Simulation summary

We ran r2SCAN on K8TaMo7O24 [P4/mmm] and found that its C* (CIE L*C*h) is 69, its color coordinate L* is 38, its redness (a*) is 69, its CIELAB yellow-blue coordinate b* is 1, its lowest principal plasma energy is 3.66 eV and its median-to-maximum ratio of the plasma frequencies along the three principal axes is 0.78.